{"compound": "Ba2Zr2O5", "space_group": "P4/mmm", "method": "DFT (r2SCAN)", "cell volume V (9 atoms) [Å³]": 146.9, "volume per atom [Å³]": 16.32}
{"compound": "tetragonal CoRh", "space_group": "P4/mmm", "method": "DFT (PBEsol)", "cell volume V [Å³]": 23.94, "number of formula units Z": 1}
{"compound": "cubic SnRhNb", "space_group": "F-43m", "method": "DFT (PBEsol)", "cell volume V (12 atoms) [Å³]": 230.0, "volume per atom [Å³]": 19.17}
{"compound": "Ca3Al2O6", "space_group": "R3c", "method": "hybrid DFT (HSE06)", "cell volume V (hexagonal axes) [Å³]": 2681, "number of formula units Z": 18}
{"compound": "orthorhombic In5Ag8Ni", "space_group": "Amm2", "method": "SOGGA", "cell volume V (28 atoms) [Å³]": 496.2}
{"compound": "tetragonal Al2CuCl7", "space_group": "P-42_1m", "method": "r2SCAN+rVV10", "cell volume V [Å³]": 555.0, "number of formula units Z": 2, "volume per atom [Å³]": 27.75}
{"compound": "CuPt-type GaInAs2", "method": "PET-OMat-S (machine-learned potential)", "cell volume V (hexagonal axes) [Å³]": 321.4, "number of formula units Z": 3}
{"compound": "HfTi2Ta2N5", "space_group": "R-3m", "method": "DFT (r2SCAN)", "cell volume V (hexagonal axes) [Å³]": 311.0, "number of atoms in the cell": 30}